DFT results

We ran WC on Pb2BiNbO6 (P4/mmm) and found that its unit-cell volume (Z = 1) is 152.0 Å³. We ran Stillinger-Weber (force field) on CdZnSe2 (P-4m2) and found that its unit-cell volume is 100.4 Å³ and its number of formula units Z is 1. When K₂Cu (P6/mmm, #191) is calculated with DFT (PBEsol), the unit-cell volume is 103.3 Å³, the number of atoms in the cell is 3 and the volume per atom is 34.43 Å³. We ran DFT-LDA on graphite (C) (P63/mmc) and found that its unit-cell volume (4 atoms) is 34.07 Å³ and its volume per atom is 8.518 Å³. When As (Pm3̄m, #221) is calculated with DFT (PBE), the unit-cell volume (1 atom) is 20.41 Å³ and the volume per atom is 20.41 Å³. When BaFe2N2 (Ibam) is calculated with r2SCAN meta-GGA, the unit-cell volume (20 atoms) is 357.0 Å³ and the volume per atom is 17.85 Å³. When Tl3NbS4 (I-43m) is calculated with r2SCAN+rVV10, the unit-cell volume is 445.4 Å³ and the number of formula units Z is 2. When Mg₂CoAl₃ (P6₃/mmc, #194) is calculated with r2SCAN meta-GGA, the unit-cell volume (12 atoms) is 191.9 Å³. We ran r2SCAN meta-GGA on Mn3FeBe2B4 (Amm2) and found that its unit-cell volume (20 atoms) is 153.4 Å³ and its volume per atom is 7.670 Å³. We ran r2SCAN+U on Mg₁₅TiV₄O₂₀ (P2₁/m, #11) and found that its unit-cell volume is 763.2 Å³ and its number of formula units Z is 2. We ran r2SCAN meta-GGA on CuO (P4₂/mmc, #131) and found that its unit-cell volume is 43.04 Å³ and its number of atoms in the cell is 4. We ran HSE06+D3 on L12 YPt3 (Pm-3m) and found that its unit-cell volume is 64.96 Å³ and its number of formula units Z is 1.